With r2SCAN+rVV10, we obtain for CoIn2Te4 in I-42m an electron band mass of 0.45 m₀.
Calculations on orthorhombic LuSI in Pmmn, orthorhombic with r2SCAN+rVV10 yield an electron band mass of 0.71 m₀.